Calculated properties

HSE06+D3 gives BiSe2 (space group C2/m) a formation energy of -0.3 eV per atom.

r2SCAN+U predicts that triclinic Tl2FeF6 (space group P-1, No. 2) has a formation energy of -2.2 eV per atom.

r²SCAN gives Y3Pd2AgIn3 (space group P-62m) a formation energy of -0.8 eV per atom.

r²SCAN gives TiRhCu2Ni2 (space group P-4m2) (2 + 2 superlattice) a formation energy of -0.2 eV per atom.